Calculated properties

crystal & space group & functional & result \\
\hline
BaCo$_{2}$Ga$_{6}$Al$_{3}$ & #191 & r²SCAN & bare intraband plasma frequency ħω_p 3.22 eV; lowest bare plasma energy over all polarisations 2.80 eV; lowest-energy plasmon 13.50 eV; percentage of solar radiation absorbed by an opaque slab 43 %; visible light transmittance of a 10 nm film 14 %; hyperbolic bandwidth 0.16 eV \\
Y4ZnInAl2 & R-3m & r²SCAN & bare intraband plasma frequency ħω_p 3.33 eV; lowest bare plasma energy over all polarisations 3.11 eV; lowest-energy plasmon 13.01 eV; plasmonic quality factor −ε$_{1}$/ε$_{2}$ at 633 nm 0.04; percentage of solar radiation absorbed by an opaque slab 43 %; visible light transmittance of a 10 nm film 18 % \\